Computed values

crystal & space group & theory & result \\
\hline
orthorhombic Ni₄PtPdB₂ & Amm2 & r²SCAN+rVV10 & unit cell volume (Z = 2) 163.7 Å³ \\
Hf2PtS2Se4 & P3m1 & rVV10 & unit cell volume (9 atoms) 212.3 Å³; volume per atom 23.58 Å³ \\
monoclinic PtPd₃Zr₃As₄ & Cm & HSE06 & unit cell volume 444.1 Å³; number of formula units Z 2; volume per atom 20.19 Å³ \\
tetragonal Ti₂LaB₂ & I4/mmm & MACE-MPA-0 (machine-learned potential) & unit cell volume 169.2 Å³; number of formula units Z 2; volume per atom 16.92 Å³ \\
hexagonal MnPtGa & P63/mmc & r2SCAN & unit cell volume 90.36 Å³; number of formula units Z 2; volume per atom 15.06 Å³ \\
trigonal NbTiHf₂N₄ & P3m1 & MACE-MPA-0 (machine-learned potential) & unit cell volume 87.10 Å³; number of formula units Z 1 \\
monoclinic CrBiBr₆ & C2 & r²SCAN+rVV10 & unit cell volume 497.8 Å³; number of formula units Z 2 \\
rhombohedral AlBiO₃ & - & PET-OMat-S (machine-learned potential) & unit cell volume (hexagonal axes) 341.7 Å³; number of formula units Z 6 \\
triclinic UBaO₄ & P1̄ & r²SCAN+rVV10 & unit cell volume (12 atoms) 222.8 Å³; volume per atom 18.57 Å³ \\
orthorhombic Zn₄Te₃S & Amm2 & r2SCAN & unit cell volume (16 atoms) 439.3 Å³; volume per atom 27.46 Å³ \\
orthorhombic Ca₃LiSb & Cmcm & r2SCAN & unit cell volume (Z = 4) 606.4 Å³; volume per atom 30.32 Å³ \\
rhombohedral Al₃In₂As₂Sb₃ & R3m & HSE06 & unit cell volume (hexagonal axes) 869.1 Å³; number of atoms in the cell 30 \\
hexagonal diamond Si & P63/mmc & PBEsol & unit cell volume 80.20 Å³; number of atoms in the cell 4 \\
Mg2ScPd3 & P4/mmm & HSE12 & unit cell volume 99.51 Å³; number of atoms in the cell 6 \\
rhombohedral BiSbS₃ & R3m & PBE+D3(BJ) & unit cell volume (hexagonal axes) 368.6 Å³; number of atoms in the cell 15 \\
monoclinic GeSi₅ & P2/m & Tersoff (force field) & unit cell volume 245.2 Å³; number of formula units Z 2 \\
tetragonal CuIr₄Ta₁₀ & P4₂/mnm & r2SCAN & unit cell volume 492.9 Å³; number of formula units Z 2 \\
tetragonal AlPO₄ & I4̄2m & r2SCAN & unit cell volume 148.1 Å³; number of formula units Z 2 \\
cubic GaVMn₂ & Fm3̄m & r2SCAN & unit cell volume 221.6 Å³; number of atoms in the cell 16 \\
rhombohedral PbSrF₆ & R3̄ & SevenNet-l3i5 (machine-learned potential) & unit cell volume (hexagonal axes, 24 atoms) 346.6 Å³ \\
cubic Zn₃Mo₃N & Fd3̄m & r2SCAN & unit cell volume (112 atoms) 1426 Å³ \\
high-pressure clinoenstatite (MgSiO3) & C2/c & HSE06 & unit cell volume (40 atoms) 407.6 Å³ \\
cubic NiNb & Fd3̄m & r2SCAN & unit cell volume 1367 Å³; number of atoms in the cell 96; volume per atom 14.24 Å³ \\
orthorhombic Zn₃Cs₂S₄ & C222 & r²SCAN+rVV10 & unit cell volume 448.2 Å³; number of formula units Z 2 \\